{"formula": "Ba4SbTe2I", "sg": "P2/m, monoclinic", "xc": "r²SCAN", "r2SCAN band gap without spin-orbit coupling [eV]": 0.58}
{"formula": "LaPtAuSi2", "sg": "P4/nmm", "xc": "r²SCAN", "reflectivity (450 nm) [%]": 45, "reflectivity (550 nm) [%]": 45, "reflectivity (633 nm) [%]": 45, "reflectivity (650 nm) [%]": 44}